Calculated properties

DFT-r2SCAN predicts that monoclinic ordered Sc0.5In0.25Al0.25N (Pm, no. 6) has a cell volume (8 atoms) of 107.9 Å³. rVV10 gives monoclinic C4H5ClN2O4 (P21/c, no. 14) a cell volume of 642.6 Å³ and a number of atoms in the cell of 64. Stillinger-Weber (force field) predicts that wurtzite CdS has a cell volume (Z = 2) of 99.33 Å³. PET-OMat-S (machine-learned potential) predicts that cubic Al2CoCu (Fm-3m, no. 225) has a cell volume of 198.4 Å³ and a number of atoms in the cell of 16.